Calculations on V₃HfSiC₂ [Cmcm, no. 63] with r2SCAN yield a ΔE_f of -0.65 eV atom⁻¹.

With r2SCAN with HSE06 band edges, we obtain for a Ce substitutional on Sm (CeSm) in SmSeO₃Cl [Pnma, no. 62] (in equilibrium with the phases into which the crystal would decompose) a ΔE_f(q = +1) with the Fermi energy at the VBM of -1.51 eV, a ΔE_f(q = 0) with the Fermi energy at the VBM of 0.73 eV, a ΔE_f(q = -1) with the Fermi energy at the VBM of 5.61 eV, a ΔE_f(q = -2) with the Fermi energy at the VBM of 10.18 eV and a ΔE_f(q = -3) with the Fermi energy at the VBM of 14.94 eV.

Calculations on AgCu8 [R-3] with MVS yield a density of electronic states g(E) within roughly 0.2 eV on either side of the Fermi level of 0.284 states/eV per atom.

Calculations on ordered Na₀.₂₅Li₀.₇₅NH₂ [I4̄, no. 82] with r2SCAN yield a refractive index n_⊥ for polarisation normal to c of 1.569 and a refractive index n_c (E ∥ c) of 1.582.

Calculations on Co₃La₄O₁₀ [Fmm2, no. 42] with HSE06 yield a computed band-gap energy of 0.00 eV.

Calculations on crystalline Cu/HfO₂, with 2 interfacial O atoms per nm² with r2SCAN with HSE06 band edges (remark: a learned potential made the glass; doubtful) yield a p-type SBH of 2.825 eV.

Calculations on Th₄BiTe₃ [P4/mmm, no. 123] with r2SCAN+rVV10 yield a nearest-neighbour bond length d(Th–Te) of 3.33 Å and a nearest-neighbour bond length d(Bi–Th) of 3.34 Å.

Calculations on Bi₃MgLa [Pbcm, no. 57] with r2SCAN+rVV10 yield a density of states at the Fermi level of 0.46 per eV per atom.

Calculations on SiO₂(001) (P4₁2₁2) on HfO₂(100) (P4₂/nmc), coincidence cell 3 with r2SCAN+rVV10 yield a work per unit area to separate the interface into two free surfaces of 2.51 J/m2, a shortest interfacial contact distance of 1.64 Å and an interface dipole potential of 3.21 eV.

With HSE06, we obtain for AuYSrTe₂S [Cmcm, no. 63] a computed smallest direct band-gap energy E_g,dir of 1.47 eV, a computed fundamental gap including spin–orbit effects of 1.27 eV and a computed smallest direct gap including spin–orbit coupling (SOC) of 1.36 eV.

As measured, GaAs (F-43m) has a defect level below the conduction band of 0.006 eV (for Sn, shallow donor). With DD-RSH-CAM, we obtain for a Sn substitutional on Ga (SnGa) in WZ gallium(III) arsenide a (+/0) CTL above the VBM of 1.52 eV and a (+/0) CTL below the CBM of 0.00 eV.

Calculations on P-4m2 InGaP2(112) [zincblende (110)] on I-42d CuGaSe2(110), fit 2 with r2SCAN+rVV10 with HSE06 band edges (remark: not checked against measurements) yield a valence band offset (InGaP₂ relative to CuGaSe₂) of -0.06 eV and a conduction band offset (InGaP₂ relative to CuGaSe₂) of 0.36 eV.

With HSE06, we obtain for BiLa₃O₄Cl₄ [Amm2, no. 38] a computed smallest direct band-gap energy E_g,dir of 5.16 eV, a computed fundamental gap including spin–orbit effects of 4.41 eV and a computed smallest direct gap including spin–orbit coupling (SOC) of 4.61 eV.

Calculations on Ni₄HoP₂ [P4₂/mnm, no. 136] with r2SCAN (remark: without LO-TO splitting) yield a top zone-centre optical mode of 365 cm^-1.

Experimentally, unstrained SiC (3C, F-43m) has a smallest direct gap of 6.0 eV (298 K). With WC, we obtain for 2H-SiC [P63mc] (+1.2% uniaxial strain along [1-100]) a computed smallest valence-to-conduction band gap at the same k-point of 3.792 eV.

With HSE06+D3(BJ), we obtain for PtHf₂Se₆ [R3̄, no. 148] (on the lattice of Hf2ZrSe6) a computed band-gap energy of 1.21 eV.

With r2SCAN+rVV10, we obtain for Al(100) (Fm3̄m) on K₂S(111) (Fm3̄m), coincidence cell 2 a shortest interfacial contact distance of 3.52 Å and an interface dipole potential of 1.16 eV.

Calculations on Cu₅LiF₁₂ [Cmmm, no. 65] with r2SCAN yield a nearest-neighbour bond length d(Cu–F) of 1.88 Å and a nearest-neighbour bond length d(Li–F) of 2.00 Å.

Calculations on GaCuRh₂ [Fm3̄m, no. 225] with rSCAN yield a density of electronic states g(E) within roughly 0.2 eV on either side of the Fermi level of 0.897 states/eV per atom and an average electron speed at the Fermi level of 3.853 10⁵ m/s.

Calculations on Ni₂La₂Ge₂C [C2/m, no. 12] with r2SCAN yield a worst-axis ρ_0λ of 26.8 ×10⁻¹⁶ Ω m².

With r2SCAN+rVV10, we obtain for HfTeO₅ [C2/c, no. 15] a ΔE_f of -2.25 eV atom⁻¹.

Calculations on Cr₃Ti₂Si [R3̄m, no. 166] with r2SCAN yield a Ti 3d contribution to N(E_F) in states per eV per Ti atom of 1.10, a Cr 3d contribution to N(E_F) in states per eV per Cr atom of 0.81 and a Si 3p contribution to N(E_F) in states per eV per Si atom of 0.13.

With r2SCAN, we obtain for Zn₄NiZr₅ [P4/mmm, no. 123] an elastic tensor component C11 of 153 GPa, an elastic tensor component C12 of 95.4 GPa, an elastic tensor component C13 of 101 GPa, an elastic tensor component C33 of 150 GPa, an elastic tensor component C44 of 58.1 GPa and an elastic tensor component C66 of 62.1 GPa.

With HSE06, we obtain for the (001) surface of YSr₂SbO₆ [P2₁/c, no. 14] (O-terminated, with 2 Sr beneath, from the bulk band edges) a surface electron affinity (EA) of -0.41 eV.